Calculated properties

[r2SCAN] BiPtAlO6 (P-31c): onset of interband transitions = 0.54 eV, solar absorptivity of the opaque material = 73 %, luminous transmittance of a 10 nm thick film = 72 %, spectral extent of optical hyperbolicity = 0.00 eV, average interband ε₂ between 800 and 2500 nm = 7.4
[r2SCAN] AgF (Pm-3m, no. 221): onset of interband transitions = 1.40 eV, solar absorptivity of the opaque material = 84 %, luminous transmittance of a 10 nm thick film = 83 %, average interband ε₂ between 800 and 2500 nm = 0.47